First-principles data

LaAg₄ in I4/mmm, no. 139 by r2SCAN => real permittivity ε′ at 633 nm -12, imaginary part of the dielectric function at 633 nm 10
SrRh₂Zn₂ in I4/mmm, no. 139 by r2SCAN => real permittivity ε′ at 633 nm -1.3, imaginary part of the dielectric function at 633 nm 24
La₂Ag₂Zn₁₅ in R3̄m, no. 166 by r2SCAN => real permittivity ε′ at 633 nm -7.9, imaginary part of the dielectric function at 633 nm 26
MoCrRuPt in Pmmm, no. 47 by r2SCAN => real permittivity ε′ at 633 nm -0.27, imaginary part of the dielectric function at 633 nm 45
Ca₅Ag₂Bi₅ in C2/m, no. 12 by r2SCAN+rVV10 => real permittivity ε′ at 633 nm 11, imaginary part of the dielectric function at 633 nm 20
ErCo₆Ge₆ in P6/mmm, no. 191 by r2SCAN => real permittivity ε′ at 633 nm 6.6, imaginary part of the dielectric function at 633 nm 15
La2YAl2 in Immm by r2SCAN => real permittivity ε′ at 633 nm -2.6, imaginary part of the dielectric function at 633 nm 20
Sr₂NiAsN in P4/mmm, no. 123 by r2SCAN => real permittivity ε′ at 633 nm 2.6, imaginary part of the dielectric function at 633 nm 2.4
CoIr₂Ga₄ in R3̄m, no. 166 by r2SCAN => real permittivity ε′ at 633 nm -5.1, imaginary part of the dielectric function at 633 nm 14
TlBa₃I₂ in Immm, no. 71 by r2SCAN+rVV10 => real permittivity ε′ at 633 nm 1.2, imaginary part of the dielectric function at 633 nm 7.0
BaCu₃Ga₂ in Cmcm, no. 63 by r2SCAN => real permittivity ε′ at 633 nm -4.3, imaginary part of the dielectric function at 633 nm 17
SrRh2Sn2 in P4/nmm by r2SCAN => real permittivity ε′ at 633 nm -5.7, imaginary part of the dielectric function at 633 nm 12
ScHfGe₂ in Amm2, no. 38 by r2SCAN => real permittivity ε′ at 633 nm 6.0, imaginary part of the dielectric function at 633 nm 19
SrAu₂Bi₂ in I4/mmm, no. 139 by r2SCAN+rVV10 => real permittivity ε′ at 633 nm 6.2, imaginary part of the dielectric function at 633 nm 17
MoIr₅ in P6̄2m, no. 189 by r2SCAN => real permittivity ε′ at 633 nm -6.3, imaginary part of the dielectric function at 633 nm 44
BaRuRhGe₂ in I4̄m2, no. 119 by r2SCAN => real permittivity ε′ at 633 nm 4.9, imaginary part of the dielectric function at 633 nm 14
La₅CoBi₂ in Pbam, no. 55 by r2SCAN+rVV10 => real permittivity ε′ at 633 nm 5.6, imaginary part of the dielectric function at 633 nm 15
CaLaCu in I4mm, no. 107 by r2SCAN+rVV10 => real permittivity ε′ at 633 nm -7.5, imaginary part of the dielectric function at 633 nm 14
La₄PdAl in P2₁/m, no. 11 by r2SCAN => real permittivity ε′ at 633 nm -9.7, imaginary part of the dielectric function at 633 nm 23
CaPd₄Ge₂ in P4₂/mnm, no. 136 by r2SCAN => real permittivity ε′ at 633 nm -11, imaginary part of the dielectric function at 633 nm 16
SmRu₂Ge₂ in I4/mmm, no. 139 by r2SCAN => real permittivity ε′ at 633 nm 4.6, imaginary part of the dielectric function at 633 nm 17
La2Ir9B6 in P6/mmm by r2SCAN => real permittivity ε′ at 633 nm 6.0, imaginary part of the dielectric function at 633 nm 13
CaLa2MgIr in P4/mmm by r2SCAN => real permittivity ε′ at 633 nm 0.24, imaginary part of the dielectric function at 633 nm 14
SrPd₃Ge₂ in Imma, no. 74 by r2SCAN => real permittivity ε′ at 633 nm 3.4, imaginary part of the dielectric function at 633 nm 17